Calculated properties

Formula	Symmetry	Functional	Remark	Result
MgCeLuGe2	Cmmm	GGA-PBEsol	-	total magnetic moment 0.50 μB per formula unit
H₃ILiN	Cmc2₁	vdW-DF-cx	-	net moment per formula unit 0.00 μB
Mg4CoFe10O20	I41/a	HSE	-	net magnetic moment 0.00 μB/formula unit
CsNaAc2O4	P-6m2	r²SCAN	-	magnetic moment 0.00 μB per formula unit
BBa₂O₆Ta	Cmcm	r²SCAN	-	net magnetic moment 0.00 μB per formula unit
GdInNiPd₃	R3m	MGGAC	another spin order may be lower	total spin moment 6.77 μB per formula unit
Co₃FeSi₄	R3	GGA-PBEsol	other calculations of this phase find no net moment	total spin moment per formula unit 0.88 μB
La₃Pd₄Zn₄	Immm	GGA-PBE	-	net magnetic moment 0.00 μB per formula unit
LaMnO3	Pnma	PBE+U	-	net magnetic moment 4.0 μB/formula unit
GaPr₃Si₃	Imm2	r²SCAN	4f moments left out; the magnetic order is undecided	net magnetisation per formula unit 0.74 μB
BaNi₃O₄	Cmmm	r²SCAN	not the ground state	total magnetic moment per formula unit 2.0 μB
AlBO₄Sr	P6₃	GGA-PBE	-	magnetic moment 0.00 μB per formula unit